| Formula | Symmetry | System | lab value | Method | Remark | Result |
|---|---|---|---|---|---|---|
| Ag12Br15Cu4Sb | No. 42 | - | - | DFT (r2SCAN) | - | ρ 5.24 g/cc; energy relative to competing phases 95 meV per atom; cohesive energy Ec 2.60 eV/atom |
| Si0.89Zr0.11O1.45N0.36 glass | - | - | - | r²SCAN+rVV10 | a learned potential made the glass | mass density 2.80 g/cc |
| amorphous B40Mo37W13N10 | - | - | - | DFT (r2SCAN) | a learned potential made the glass | mass density 9.69 g/cc |
| Cu6NiSn | No. 59 | - | - | DFT (r2SCAN) | - | ρ 9.12 g/cc; energy relative to competing phases 15 meV per atom; cohesive energy Ec 3.95 eV/atom; density of states at the Fermi level 0.32 per eV per atom |
| N4SrTi2Zn | No. 198 | - | - | DFT (r2SCAN) | - | ρ 4.45 g/cc; cohesive energy Ec 5.23 eV/atom |
| Sr3YPd4 | Cm | - | - | DFT (r2SCAN) | - | ρ 6.243 g/cc; average nearest-neighbor distance 2.917 Å; unit cell dimension a 8.201 Å; cell length b 8.998 Å; lattice parameter c 5.967 Å; β (conventional cell) 110.1 ° |
| RuSn | No. 221 | - | - | DFT (r2SCAN) | - | ρ 11.01 g/cc; average nearest-neighbor distance 2.782 Å; unit cell dimension a 3.212 Å; mean distance between the tin site and the 8 closest atoms 2.782 Å |
| La2O3-doped TiO2 glass (4.2 mol% La2O3) | - | - | - | r²SCAN+rVV10 | a learned potential made the glass | mass density 4.190 g/cc; modulus of elasticity 116.469 GPa; avg. CN of cations 5.851; bond length averaged over all bonds 2.004 Å; E_form -3.347 eV/atom |
| VCrSi4 | P2 | - | - | DFT (r2SCAN) | - | ρ 4.93 g/cc; energy relative to competing phases 23 meV per atom; cohesive energy Ec 4.81 eV/atom; density of states at the Fermi level 0.28 per eV per atom |
| Si0.79Al0.21O1.52N0.25 glass | - | - | - | a learned potential | - | mass density 2.443 g/cc; number density n 73.205 atoms/nm³; cation coordination number (average) 4.022 |
| Ag2La4O | No. 139 | - | - | DFT-PBEsol | - | ρ 7.074 g/cc; average nearest-neighbor distance 2.659 Å; unit cell dimension a 4.946 Å; lattice parameter c 15.11 Å; mean distance between the silver site and the 5 closest atoms 3.105 Å |
| C2Sc | No. 12 | - | - | DFT-PBEsol | - | ρ 3.517 g/cc; average nearest-neighbor distance 1.619 Å; unit cell dimension a 4.759 Å; cell length b 4.675 Å; lattice parameter c 5.916 Å; β (conventional cell) 98.24 ° |
| AlAsBeTe | No. 31 | - | - | DFT (r2SCAN) | - | ρ 4.34 g/cc; energy relative to competing phases 16 meV per atom; cohesive energy Ec 3.66 eV/atom |
| CaAuAs | P63/mmc | - | - | r²SCAN+rVV10 | - | ρ 7.86 g/cc; energy relative to competing phases -115 meV per atom; cohesive energy Ec 4.01 eV/atom; density of states at the Fermi level 0.03 per eV per atom |
| molybdenum trichloride | No. 163 | - | MoCl3 (phase not stated): density = 3.714 g/cm³ (298 K) | r²SCAN+U+rVV10 | - | ρ 3.46 g/cc; energy relative to competing phases -314 meV per atom |
| carbon ditelluride | No. 136 | at 1.5 gigapascals | - | r²SCAN+D3(BJ) | - | ρ 4.653 g/cc; average nearest-neighbor distance 1.902 Å; average Te-site bond length (first coordination sphere) 1.902 Å |
| Sb2OS2 | P4/nmm | - | Sb2OS2 (kermesite, P-1): density = 4.68 g/cm³ (specific gravity) | rev-vdW-DF2 | - | ρ 5.31 g/cc; energy relative to competing phases 33 meV per atom |
| ZnO-MgO-Al2O3 glass (29.8 mol% MgO and 10.5 mol% Al2O3, balance ZnO) | - | - | - | r²SCAN+rVV10 | a learned potential made the glass | mass density 4.33 g/cc |
| Co3Ni4RuSi4 | No. 2 | - | - | DFT (r2SCAN) | - | ρ 7.946 g/cc; average nearest-neighbor distance 2.283 Å; unit cell dimension a 6.282 Å; cell length b 6.284 Å; lattice parameter c 7.871 Å |
| Si0.53Al0.47O1.11N0.43 glass | - | - | - | r²SCAN+rVV10 | a learned potential made the glass | mass density 2.855 g/cc; modulus of elasticity 147.896 GPa; avg. CN of cations 4.138; bond length averaged over all bonds 1.748 Å; E_form -2.471 eV/atom |
| BLa2N3Zn2 | No. 71 | - | - | DFT (r2SCAN) | - | ρ 5.65 g/cc; energy relative to competing phases 205 meV per atom; cohesive energy Ec 4.91 eV/atom; density of states at the Fermi level 0.20 per eV per atom |
| AuCa5Pd2 | No. 140 | - | - | DFT (r2SCAN) | - | ρ 4.76 g/cc; energy relative to competing phases -4 meV per atom; cohesive energy Ec 3.39 eV/atom; density of states at the Fermi level 0.62 per eV per atom |
| ScIrZnGa | F-43m | - | - | DFT (r2SCAN) | - | ρ 10.27 g/cc; cohesive energy Ec 4.53 eV/atom; density of states at the Fermi level 0.298 per eV per atom |
| CoIr3 | No. 123 | - | - | DFT (r2SCAN) | - | ρ 19.65 g/cc; cohesive energy Ec 6.49 eV/atom; density of states at the Fermi level 0.84 per eV per atom |
| B1 zirconium nitride | - | nonmagnetic calculation | ZrN (Fm-3m): cohesive energy = 335 kcal/mol; ZrN (NaCl type, Fm-3m): density = 7.349 g/cm³ (X-ray density) | DFT (r2SCAN) | - | ρ 7.25 g/cc; cohesive energy Ec 7.18 eV/atom; density of states at the Fermi level 0.325 per eV per atom |
| ClO3ScSe | No. 11 | - | - | DFT (r2SCAN) | - | ρ 3.295 g/cc; average nearest-neighbor distance 1.903 Å; unit cell dimension a 5.073 Å; cell length b 6.612 Å; lattice parameter c 6.265 Å; β (conventional cell) 95.97 ° |
| amorphous Ge40Ga15Si5S40 | - | - | - | a learned potential | - | mass density 3.778 g/cc; number density n 42.34 atoms/nm³; mean coordination number ⟨r⟩ 3.317 |
| SmCo3B2 | P6/mmm | - | - | DFT (r2SCAN) | - | ρ 8.76 g/cc; energy relative to competing phases 55 meV per atom; density of states at the Fermi level 0.34 per eV per atom |
| F6KLiNaTl | No. 4 | - | - | DFT (r2SCAN) | - | ρ 4.46 g/cc; cohesive energy Ec 3.72 eV/atom |
| CsCa2Cl5 | Cmmm | - | - | r²SCAN+rVV10 | - | ρ 2.70 g/cc; energy relative to competing phases 32 meV per atom; cohesive energy Ec 4.17 eV/atom |
| MoMnB2 | Pmmn | no spin | - | DFT (r2SCAN) | - | ρ 7.83 g/cc; cohesive energy Ec 5.64 eV/atom; density of states at the Fermi level 0.875 per eV per atom |
| B18CrHf8 | No. 166 | - | - | DFT (r2SCAN) | - | ρ 10.58 g/cc; energy relative to competing phases 32 meV per atom; cohesive energy Ec 7.10 eV/atom; density of states at the Fermi level 0.18 per eV per atom |